DFT results

amorphous Al71P29 oxide
functional: r2SCAN+rVV10
remark: a learned potential made the glass
phonon entropy at room temperature: 1.62 k_B per atom
zero-point energy per atom: 98.2 meV per atom

TbRu2B2 [No. 139], uniaxial strain ∥ [110]: -1.5%
functional: PBEsol+DMFT
Sommerfeld constant: 8.905 mJ/(mol K²)

Ba2Pd6ZnP [No. 166]
functional: DFT-r2SCAN
formation energy relative to the convex hull: 57 meV per atom
cohesion energy: 4.03 eV per atom
DOS(EF): 0.74 per eV per atom
bare linear specific-heat coefficient γb: 17.5 mJ/(mol K²)
theoretical density: 7.93 g/cc

KNb3O8 [No. 63]
functional: DFT-r2SCAN
constant-volume heat capacity at 50 K: 41 J/(mol K)
constant-volume heat capacity at 100 K: 106 J/(mol K)
constant-volume heat capacity at 200 K: 187 J/(mol K)
constant-volume heat capacity at 298 K: 228 J/(mol K)
constant-volume heat capacity at 600 K: 275 J/(mol K)
constant-volume heat capacity at 1000 K: 290 J/(mol K)

Sc5Ir4Si10 [No. 127]
functional: DFT-r2SCAN
formation energy relative to the convex hull: 0.0 meV per atom
cohesion energy: 5.91 eV per atom
DOS(EF): 0.37 per eV per atom
bare linear specific-heat coefficient γb: 16.5 mJ/(mol K²)
theoretical density: 6.80 g/cc
DFT+SOC formation energy: -0.893 eV per atom

filled skutterudite SrFe4Sb12
functional: DFT-r2SCAN
mass-specific heat capacity at room temperature: 0.235 J/(g K)
electronic heat capacity: 3 J/(mol K)

Mn7Pt [No. 123]
functional: PBEsol+DMFT
remark: not the ground state
Sommerfeld constant: 79.592 mJ/(mol K²)

Ba2Ni2US5 [C2/m]
functional: DFT-r2SCAN
formation energy relative to the convex hull: 11 meV per atom
cohesion energy: 5.02 eV per atom
DOS(EF): 0.24 per eV per atom
bare linear specific-heat coefficient γb: 5.6 mJ/(mol K²)
theoretical density: 5.79 g/cc
DFT+SOC formation energy: -1.660 eV per atom